| Compound | Space group | Case | Method | Result |
|---|---|---|---|---|
| monoclinic Ti6Pt5Cu | C2/m | - | r²SCAN | energy above hull 37 meV/atom; cohesive energy 5.88 eV/atom; states at Fermi level 0.66 per eV per atom; unenhanced Sommerfeld coefficient 18.6 mJ/(mol K²); density 12.07 g/cm³; formation energy with spin-orbit coupling -0.836 eV/atom |
| rhombohedral TiTe2 | R-3m | 2D sheet, number of layers: 2 | PBEsol+DMFT | electronic heat capacity coefficient γ 4.233 mJ/(mol K²) |